ZrS (space group I41md) | GFN1-xTB (tight binding) | volume of the conventional unit cell 159.0 Å³ | number of formula units Z 4
Sr2N2Cl (space group C2/c) | PET-OMAD-S (machine-learned potential) | unit cell volume 385.6 Å³ | number of atoms in the cell 20 | volume per atom 19.28 Å³
SiO2 (space group C2/m) | BKS (force field) | volume of the unit cell (24 atoms) 209.6 Å³
triclinic CrVF7 (space group P-1) | r2SCAN+U+rVV10 | volume of the unit cell 445.3 Å³ | number of atoms in the cell 36 | volume per atom 12.37 Å³
full-Heusler MnCo2Sb | SevenNet-l3i5 (machine-learned potential) | cell volume V 218.6 Å³ | number of atoms in the cell 16 | volume per atom 13.66 Å³
tetragonal Pb3C2Ge (space group I-4m2) | DFT (r2SCAN) | unit cell volume 257.2 Å³ | number of atoms in the cell 12
monoclinic Rb3Sr2US6 (space group C2/m) | r2SCAN+rVV10 | volume of the unit cell 704.6 Å³ | number of formula units Z 2
tetragonal Sr2NbMoO6 (space group I4/m) | r2SCAN+U | unit cell volume (20 atoms) 262.2 Å³
NaCl-type lanthanum monosulfide | vdW-DF3-opt2 | unit cell volume 199.3 Å³ | number of formula units Z 4
hexagonal HoPtSn (space group P-62m) | DFT (r2SCAN) | unit cell volume (Z = 3) 192.1 Å³ | volume per atom 21.34 Å³
tetragonal LiMg6InO8 (space group P4/mmm) | MACE-MPA-0 (machine-learned potential) | volume of the conventional unit cell 161.9 Å³ | number of atoms in the cell 16
trigonal RbAgRuCl6 (space group P312) | MACE-MPA-0 (machine-learned potential) | volume of the unit cell 289.1 Å³ | number of formula units Z 1
cubic Ru7Co (space group Fm-3m) | DFT-PBEsol | cell volume (32 atoms) 416.1 Å³
orthorhombic Cs2CaTe2 (space group Ibam) | DFT (r2SCAN) | unit cell volume (Z = 4) 1014 Å³
cubic ordered Ba0.25Sr0.75Cl2 (space group Pm-3m) | DFT-PBE | cell volume V (12 atoms) 366.7 Å³ | volume per atom 30.56 Å³
LiBiCr4O8 (space group I-4m2) | DFT-PBEsol | unit cell volume 310.0 Å³ | number of atoms in the cell 28